Hg₃S₂Se [Cm] by MACE-MPA-0 (machine-learned potential) → unit-cell volume 681.7 Å³, number of formula units Z 4
Li₄Br₂IClF₄ [Amm2] by PBEsol → volume of the conventional unit cell 416.0 Å³, number of formula units Z 2, volume per atom 17.33 Å³
HfAuAl [F-43m] by r²SCAN → unit cell volume (12 atoms) 242.7 Å³
ZnInAlSe3Te [P1] by LDA → unit cell volume (Z = 1) 178.6 Å³, volume per atom 25.51 Å³